Simulation summary

* indium telluride In2Te5 (I4/m), positive charge carriers (holes): r²SCAN + spin-orbit coupling (remark: The undoped crystal's own electrons and holes change the coefficient by 10 μV/K or more up to 10¹⁸ per cm³ at 900 K, and the second set's often at heavier doping and lower temperature too. Those values hang on the gap, and on giving electrons and holes the same relaxation time. r2SCAN usually makes a gap too narrow. HSE06 gives these bands a gap of 1.45 eV) thermopower at 300 K for a doping level of 1e+18 cm⁻³ 598 uV/K, thermopower at 300 K for a doping level of 1e+19 cm⁻³ 401 uV/K, thermopower at 300 K for a doping level of 1e+20 cm⁻³ 212 uV/K, thermopower at 300 K for a doping level of 1e+21 cm⁻³ 57 uV/K
* Ag3TiF7 (R3m), holes: HSE06 + spin-orbit coupling (remark: The holes are so heavy that they may hop rather than move in bands, which the calculation assumes) thermopower at 300 K for a doping level of 1e+18 cm⁻³ 860 uV/K, thermopower at 300 K for a doping level of 1e+19 cm⁻³ 661 uV/K, thermopower at 300 K for a doping level of 1e+20 cm⁻³ 463 uV/K, thermopower at 300 K for a doping level of 1e+21 cm⁻³ 265 uV/K
* cotunnite (PbCl2) (Pnma), positive charge carriers (holes): HSE06 + spin-orbit coupling thermopower at 300 K for a doping level of 1e+18 cm⁻³ 658 uV/K, thermopower at 300 K for a doping level of 1e+19 cm⁻³ 460 uV/K, thermopower at 300 K for a doping level of 1e+20 cm⁻³ 266 uV/K, thermopower at 300 K for a doping level of 1e+21 cm⁻³ 100 uV/K
* wurtzite CdTe, electrons in the conduction band: r²SCAN + spin-orbit coupling thermopower at 300 K for a doping level of 1e+18 cm⁻³ -198 uV/K, thermopower at 300 K for a doping level of 1e+19 cm⁻³ -64 uV/K
* HgZn3O4 (Pmn21), holes: r²SCAN + spin-orbit coupling (remark: The undoped crystal's own electrons and holes change the coefficient by 10 μV/K or more up to 10¹⁹ per cm³ at 300 K, up to 10²⁰ at 600 K and up to 10²⁰ at 900 K, and the second set's often at heavier doping and lower temperature too. Those values, of which some even have their sign reversed, hang on the gap, and on giving electrons and holes the same relaxation time. r2SCAN usually makes a gap too narrow. HSE06 gives these bands a gap of 1.22 eV) thermopower at 300 K for a doping level of 1e+18 cm⁻³ -116 uV/K, thermopower at 300 K for a doping level of 1e+19 cm⁻³ 274 uV/K, thermopower at 300 K for a doping level of 1e+20 cm⁻³ 217 uV/K, thermopower at 300 K for a doping level of 1e+21 cm⁻³ 91 uV/K
* Li4NCl (R-3m), positive charge carriers (holes): HSE06 + spin-orbit coupling thermopower at 300 K for a doping level of 1e+18 cm⁻³ 656 uV/K, thermopower at 300 K for a doping level of 1e+19 cm⁻³ 458 uV/K, thermopower at 300 K for a doping level of 1e+20 cm⁻³ 261 uV/K, thermopower at 300 K for a doping level of 1e+21 cm⁻³ 78 uV/K
* ZrSi2O6 (C2/c), electrons in the conduction band: HSE06 + spin-orbit coupling (remark: The electrons are so heavy that they may hop rather than move in bands, which the calculation assumes) thermopower at 300 K for a doping level of 1e+18 cm⁻³ -774 uV/K, thermopower at 300 K for a doping level of 1e+19 cm⁻³ -576 uV/K, thermopower at 300 K for a doping level of 1e+20 cm⁻³ -377 uV/K, thermopower at 300 K for a doping level of 1e+21 cm⁻³ -178 uV/K
* BiInTe3 (P21/m), electrons: HSE06 + spin-orbit coupling thermopower at 300 K for a doping level of 1e+18 cm⁻³ -387 uV/K, thermopower at 300 K for a doping level of 1e+19 cm⁻³ -211 uV/K, thermopower at 300 K for a doping level of 1e+20 cm⁻³ -63 uV/K